First-principles data

Ce2Mg17Ru4 in I-42m, tetragonal by r2SCAN → mean Bader charge (Ce) 0.79 e, mean Bader charge (Mg) 1.13 e, mean Bader charge (Ru) -5.20 e
Ca10O26P6 in P-3, trigonal by r2SCAN → mean Bader charge (Ca) 1.65 e, mean Bader charge (P) 3.87 e, mean Bader charge (O) -1.53 e
Al8Cu6Mg in R-3, rhombohedral by r2SCAN → mean Bader charge (Mg) 1.58 e, mean Bader charge (Cu) -2.12 e, mean Bader charge (Al) 1.39 e
C9H18S2Te in P21 by r2SCAN+rVV10 → mean Bader charge (C) -0.10 e, mean Bader charge (H) 0.03 e, mean Bader charge (Te) 0.40 e, mean Bader charge (S) -0.06 e
InIrRuTi in F-43m, cubic by r2SCAN → mean Bader charge (Ti) 1.55 e, mean Bader charge (Ru) -0.74 e, mean Bader charge (Ir) -1.44 e, mean Bader charge (In) 0.63 e
LaZrSe3 in Cmcm by r2SCAN+rVV10 → mean Bader charge (La) 1.77 e, mean Bader charge (Zr) 1.87 e, mean Bader charge (Se) -1.21 e
C15 Fe2Zr in Fd-3m, cubic by r2SCAN → mean Bader charge (Zr) 1.32 e, mean Bader charge (Fe) -0.66 e
GaNb2Ta in P4/mmm, tetragonal by r2SCAN → mean Bader charge (Ta) 0.01 e, mean Bader charge (Nb) 0.39 e, mean Bader charge (Ga) -0.80 e
Al4CuRhY2 in Amm2, orthorhombic by r2SCAN → mean Bader charge (Y) 1.61 e, mean Bader charge (Rh) -3.76 e, mean Bader charge (Cu) -2.53 e, mean Bader charge (Al) 0.77 e
Br12CoSc7 in R-3, rhombohedral by r2SCAN+rVV10 → mean Bader charge (Co) -2.75 e, mean Bader charge (Sc) 1.63 e, mean Bader charge (Br) -0.72 e
CoFe5Si2 in P-4m2, tetragonal by r2SCAN → mean Bader charge (Fe) 0.09 e, mean Bader charge (Co) -0.32 e, mean Bader charge (Si) -0.05 e
AgCa3Pt2 in P4/mmm, tetragonal by r2SCAN → mean Bader charge (Ca) 1.36 e, mean Bader charge (Pt) -1.53 e, mean Bader charge (Ag) -1.02 e
As2CuO7Zn in P2_1/c, monoclinic by r2SCAN+U → mean Bader charge (Cu) 1.33 e, mean Bader charge (Zn) 1.46 e, mean Bader charge (As) 2.87 e, mean Bader charge (O) -1.22 e
F6Fr2Gd in P-62m, hexagonal by r2SCAN → mean Bader charge (Fr) 0.95 e, mean Bader charge (Gd) 2.36 e, mean Bader charge (F) -0.71 e
CaZnOSe in Cmc21 by r2SCAN → mean Bader charge (Ca) 1.55 e, mean Bader charge (Zn) 1.05 e, mean Bader charge (O) -1.37 e, mean Bader charge (Se) -1.24 e
Fe6InN2Zn in R-3m, rhombohedral by r2SCAN → mean Bader charge (Fe) 0.51 e, mean Bader charge (Zn) -0.07 e, mean Bader charge (In) 0.03 e, mean Bader charge (N) -1.51 e